Simulation summary

Crystal & Space group & Method & Variation of reflectance R with polarisation at 555 nm [points] \\
\hline
orthorhombic Sc$_{5}$As$_{4}$S & Immm, no. 71 & r²SCAN & 1 \\